Calculated properties

With r²SCAN, we obtain for Al4IrRuNi2 (R-3m, No. 166) an unscreened free-carrier plasma energy ħω_p of 5.57 eV, a lowest principal unscreened plasma frequency of 5.42 eV, an energy of the lowest plasmon mode of 20.56 eV, a plasmonic quality factor −ε_1/ε_2 at 633 nm of 0.18, a solar energy absorption of an opaque layer of 41 % and a daylight transmittance of a 10 nm film of 35 %.